Simulation summary

r²SCAN predicts that tetragonal perovskite rubidium calcium fluoride has a volume of the conventional unit cell (Z = 4) of 349.8 Å³. GGA-PBEsol predicts that HfPdZn2 [F-43m, cubic] has a conventional cell volume of 248.4 Å³, a number of formula units Z of 4 and a volume per atom of 15.53 Å³. r²SCAN gives CrFeAs2 [Pnnm, orthorhombic] a volume of the unit cell of 128.5 Å³, a number of formula units Z of 2 and a volume per atom of 16.06 Å³. HSE12s gives ScCu4Al [F-43m, cubic] a volume of the unit cell of 339.9 Å³, a number of formula units Z of 4 and a volume per atom of 14.16 Å³. r²SCAN predicts that KNb3O8 [Pm-3m] has a unit cell volume (12 atoms) of 127.9 Å³ and a volume per atom of 10.66 Å³. GGA-PBEsol predicts that Y4Si5Ge [C2/m, monoclinic] has a unit cell volume (20 atoms) of 392.2 Å³. r²SCAN predicts that Cd2Si3Se7S [P1, triclinic] has a cell volume V of 345.8 Å³ and a number of atoms in the cell of 13. r²SCAN predicts that SrPt2AuGa2 [Cmmm] has a volume of the conventional unit cell of 230.2 Å³, a number of formula units Z of 2 and a volume per atom of 19.18 Å³. HSE predicts that CuGaSiSe4 [I-4, tetragonal] has a unit cell volume of 330.4 Å³, a number of formula units Z of 2 and a volume per atom of 23.60 Å³. r2SCAN+rVV10 predicts that G-type lanthanum disilicate has a cell volume V (Z = 4) of 622.2 Å³. r²SCAN gives InAl2BAs4 [R3m, rhombohedral] a cell volume (hexagonal axes, Z = 3) of 528.1 Å³. SevenNet-l3i5 (machine-learned potential) predicts that YSc2Te4 [C2/m, monoclinic] has a unit cell volume (Z = 2) of 435.0 Å³. r²SCAN gives Hf2Se3 [Cc] a cell volume V (40 atoms) of 903.6 Å³. LDA gives PtCu [Amm2, orthorhombic] a unit cell volume (Z = 2) of 54.82 Å³. r2SCAN+D3(BJ) predicts that AgGaP2SeS5 [P1, triclinic] has a volume of the conventional unit cell of 208.0 Å³ and a number of formula units Z of 1. r²SCAN predicts that Zr3Ti3Pb2B [P-62m] has a unit-cell volume of 174.4 Å³, a number of atoms in the cell of 9 and a volume per atom of 19.38 Å³. r2SCAN+D3(BJ) gives C2ZnN2Se2 [P2_1/c, monoclinic] a unit cell volume of 269.2 Å³, a number of atoms in the cell of 14 and a volume per atom of 19.23 Å³. r²SCAN gives Ca3InH2 [Cmcm, orthorhombic] a unit-cell volume (24 atoms) of 547.0 Å³. r2SCAN+U gives Li2Lu2FeO5 [P21/m] a cell volume V (Z = 2) of 224.4 Å³. rSCAN predicts that Si4GeCSn2 [Pm, monoclinic] has a unit cell volume (Z = 1) of 168.0 Å³. GGA-PBEsol gives La2Rh4ZnGe3 [P-4m2, tetragonal] a volume of the unit cell (Z = 1) of 181.1 Å³ and a volume per atom of 18.11 Å³. r2SCAN+rVV10 gives Sr4Mg3Zn2 [C2/m, monoclinic] a cell volume of 590.1 Å³ and a number of formula units Z of 2. GGA-PBEsol predicts that Mg3ZnTe4 [Pmm2, orthorhombic] has a unit cell volume (8 atoms) of 255.6 Å³. r2SCAN+rVV10 predicts that Ir5Se6Br3 [P1, triclinic] has a unit cell volume (Z = 1) of 302.0 Å³ and a volume per atom of 21.57 Å³.